{"formula": "BaSrPd2", "sg": "Pmc21", "xc": "DFT-r2SCAN", "absolute value of the nuclear quadrupole coupling constant of strontium [MHz]": 38.0, "highest-frequency Sr NQR line [MHz]": 6.21}
{"formula": "MgNiSn2", "sg": "Cmcm", "xc": "DFT-r2SCAN", "absolute value of the nuclear quadrupole coupling constant of nickel [MHz]": 2.59, "highest-frequency Ni NQR line [MHz]": 1.30, "EFG Vzz (Sn) [×10²¹ V/m²]": 10.0, "ηQ(Sn)": 0.10}
{"formula": "Sr3Al3NbSi2O14", "sg": "P321", "xc": "DFT-r2SCAN", "absolute value of the nuclear quadrupole coupling constant of aluminum [MHz]": 7.83, "highest-frequency Al NQR line [MHz]": 2.35, "EFG Vzz (Nb) [×10²¹ V/m²]": -4.79, "ηQ(Nb)": 0.00, "absolute value of the nuclear quadrupole coupling constant of niobium [MHz]": 37.1, "highest-frequency Nb NQR line [MHz]": 6.18}
{"formula": "SrAg2TiS4", "sg": "I222", "xc": "DFT-r2SCAN", "absolute value of the nuclear quadrupole coupling constant of sulfur [MHz]": 7.85, "highest-frequency S NQR line [MHz]": 3.93}
{"formula": "CuAuGa2S4", "sg": "I-4", "xc": "DFT-r2SCAN", "absolute value of the nuclear quadrupole coupling constant of sulfur [MHz]": 10.4, "highest-frequency S NQR line [MHz]": 5.90}
{"formula": "SrCaAsBr", "sg": "R3m", "xc": "r2SCAN+rVV10", "absolute value of the nuclear quadrupole coupling constant of calcium [MHz]": 2.26, "highest-frequency Ca NQR line [MHz]": 0.484, "EFG Vzz (As) [×10²¹ V/m²]": 3.97, "ηQ(As)": 0.00, "absolute value of the nuclear quadrupole coupling constant of arsenic [MHz]": 29.9, "highest-frequency As NQR line [MHz]": 14.9}
{"formula": "RbTl2GeS3", "sg": "C2/m", "xc": "r2SCAN+rVV10", "absolute value of the nuclear quadrupole coupling constant of germanium [MHz]": 23.6, "highest-frequency Ge NQR line [MHz]": 3.83}
{"formula": "Mn2Co4GaSi", "sg": "R-3m", "xc": "DFT-r2SCAN", "absolute value of the nuclear quadrupole coupling constant of gallium [MHz]": 1.13, "highest-frequency Ga NQR line [MHz]": 0.567, "EFG Vzz (Si) [×10²¹ V/m²]": -0.41, "ηQ(Si)": 0.00}
{"formula": "C24H16HgMn2N4S6Sb2", "sg": "P-1", "xc": "r2SCAN+rVV10", "absolute value of the nuclear quadrupole coupling constant of antimony [MHz]": 421, "highest-frequency Sb NQR line [MHz]": 122}
{"formula": "RbKPb2Sb2", "sg": "P3m1", "xc": "r2SCAN+rVV10", "absolute value of the nuclear quadrupole coupling constant of potassium [MHz]": 0.544, "highest-frequency K NQR line [MHz]": 0.272}
{"formula": "CoNi2Pt6", "sg": "P-1", "xc": "DFT-r2SCAN", "absolute value of the nuclear quadrupole coupling constant of nickel [MHz]": 9.99, "highest-frequency Ni NQR line [MHz]": 5.47}
{"formula": "Ti2Ta5Nb", "sg": "I4/mmm", "xc": "DFT-r2SCAN", "absolute value of the nuclear quadrupole coupling constant of niobium [MHz]": 14.1, "highest-frequency Nb NQR line [MHz]": 2.36}
{"formula": "MnTaV2O8", "sg": "Cmmm", "xc": "r2SCAN+U", "absolute value of the nuclear quadrupole coupling constant of tantalum [MHz]": 1361, "highest-frequency Ta NQR line [MHz]": 277, "EFG Vzz (V) [×10²¹ V/m²]": 5.02, "ηQ(V)": 0.78, "absolute value of the nuclear quadrupole coupling constant of vanadium [MHz]": 6.32, "highest-frequency V NQR line [MHz]": 1.26}
{"formula": "Na2Lu(CO3)(PO4)", "sg": "P21/m", "xc": "DFT-r2SCAN", "absolute value of the nuclear quadrupole coupling constant of lutetium [MHz]": 1521, "highest-frequency Lu NQR line [MHz]": 325, "EFG Vzz (C) [×10²¹ V/m²]": 3.15, "ηQ(C)": 0.31, "EFG Vzz (P) [×10²¹ V/m²]": -1.09, "ηQ(P)": 0.80}
{"formula": "(NHXeSF5)(AsF6)", "sg": "P-1", "xc": "r2SCAN+rVV10", "absolute value of the nuclear quadrupole coupling constant of sulfur [MHz]": 8.10, "highest-frequency S NQR line [MHz]": 4.06}
{"formula": "CsZn2In2F7", "sg": "R32", "xc": "DFT-r2SCAN", "absolute value of the nuclear quadrupole coupling constant of zinc [MHz]": 11.3, "highest-frequency Zn NQR line [MHz]": 3.39, "EFG Vzz (In) [×10²¹ V/m²]": -13.9, "ηQ(In)": 0.00, "absolute value of the nuclear quadrupole coupling constant of indium [MHz]": 259, "highest-frequency In NQR line [MHz]": 43.1}
{"formula": "LaAu2AlGe", "sg": "P4/nmm", "xc": "DFT-r2SCAN", "absolute value of the nuclear quadrupole coupling constant of aluminum [MHz]": 3.15, "highest-frequency Al NQR line [MHz]": 0.946, "EFG Vzz (Ge) [×10²¹ V/m²]": 3.64, "ηQ(Ge)": 0.00, "absolute value of the nuclear quadrupole coupling constant of germanium [MHz]": 17.2, "highest-frequency Ge NQR line [MHz]": 2.87}
{"formula": "C14H8Br2O2", "sg": "P21212", "xc": "r2SCAN+rVV10", "absolute value of the nuclear quadrupole coupling constant of bromine [MHz]": 541, "highest-frequency Br NQR line [MHz]": 271}
{"formula": "Ca2Pd4Sb3As", "sg": "P-4m2", "xc": "DFT-r2SCAN", "absolute value of the nuclear quadrupole coupling constant of arsenic [MHz]": 79.3, "highest-frequency As NQR line [MHz]": 39.6}
{"formula": "LaCuSb", "sg": "P-6m2", "xc": "DFT-r2SCAN", "absolute value of the nuclear quadrupole coupling constant of copper [MHz]": 6.30, "highest-frequency Cu NQR line [MHz]": 3.15, "EFG Vzz (Sb) [×10²¹ V/m²]": -7.69, "ηQ(Sb)": 0.00, "absolute value of the nuclear quadrupole coupling constant of antimony [MHz]": 101, "highest-frequency Sb NQR line [MHz]": 30.3}
{"formula": "Ca2TiVO6", "sg": "C2/m", "xc": "r2SCAN+U", "absolute value of the nuclear quadrupole coupling constant of titanium [MHz]": 17.2, "highest-frequency Ti NQR line [MHz]": 3.65, "EFG Vzz (V) [×10²¹ V/m²]": 5.58, "ηQ(V)": 0.08, "absolute value of the nuclear quadrupole coupling constant of vanadium [MHz]": 7.01, "highest-frequency V NQR line [MHz]": 1.50}
{"formula": "KLiSiP2", "sg": "C2/m", "xc": "DFT-r2SCAN", "absolute value of the nuclear quadrupole coupling constant of lithium [MHz]": 0.080, "highest-frequency Li NQR line [MHz]": 0.040, "EFG Vzz (Si) [×10²¹ V/m²]": -0.51, "ηQ(Si)": 0.73}
{"formula": "C14H10Cl2N2", "sg": "P21/c", "xc": "r2SCAN+rVV10", "absolute value of the nuclear quadrupole coupling constant of chlorine [MHz]": 67.2, "highest-frequency Cl NQR line [MHz]": 33.7}
{"formula": "BaZn2Sn2", "sg": "I4/mmm", "xc": "DFT-r2SCAN", "absolute value of the nuclear quadrupole coupling constant of zinc [MHz]": 6.26, "highest-frequency Zn NQR line [MHz]": 1.88, "EFG Vzz (Sn) [×10²¹ V/m²]": 10.6, "ηQ(Sn)": 0.00}